DFT results

[r2SCAN meta-GGA] AlAuZr (F4̄3m, No. 216): formation energy relative to the convex hull = 28 meV atom⁻¹, cohesive energy of the solid = 4.90 eV/atom, calculated density = 8.40 g/cm^3, ΔHf (incl. SOC) = -0.709 eV/atom
[r2SCAN+rVV10] GdAsTe (Pnma, No. 62): formation energy relative to the convex hull = 0.0 meV atom⁻¹, cohesive energy of the solid = 4.67 eV/atom, calculated density = 7.79 g/cm^3, ΔHf (incl. SOC) = -1.378 eV/atom
[r2SCAN+U] Na₂FeSnP₃O₁₂ (C2, No. 5): formation energy relative to the convex hull = 2 meV atom⁻¹, calculated density = 3.50 g/cm^3, ΔHf (incl. SOC) = -2.354 eV/atom
[r2SCAN meta-GGA] TaCuO₃ (R3̄, No. 148): formation energy relative to the convex hull = 146 meV atom⁻¹, cohesive energy of the solid = 6.25 eV/atom, calculated density = 8.40 g/cm^3, ΔHf (incl. SOC) = -2.168 eV/atom